[r²SCAN] LaMnOTe2 (space group #12): energy above hull = 61 meV/atom, cohesive energy = 4.74 eV/atom, states at Fermi level = 0.23 per eV per atom, unenhanced Sommerfeld coefficient = 2.70 mJ/(mol K²), density = 6.60 g/cm³, formation energy with spin-orbit coupling = -1.830 eV/atom
[PBEsol+DMFT] TiNb2N3 (space group #186): electronic heat capacity coefficient γ = 10.206 mJ/(mol K²)